- BaSe in Pm-3m, compare: structure: LDA against the same structure relaxed again relative energy ΔE_LDA with respect to the trial's reported lower-energy structure 128 meV/atom